DFT results

r2SCAN+rVV10 run on monolayer α-In2Se3 (octahedral In down) on NbS2 finished: unrelaxed separation energy per unit area = 0.261 J m⁻², interlayer spacing at the contact = 3.27 angstrom, contact work function = 6.30 eV, change in E_vac after adding the 2D layer = -1.54 eV